First-principles data

Compound & Symmetry & Functional & Cell volume V (Z = 2) [Å³] \\
\hline
Li2MgGeS2Se2 & No. 5 & GGA-PBEsol & 350.7 \\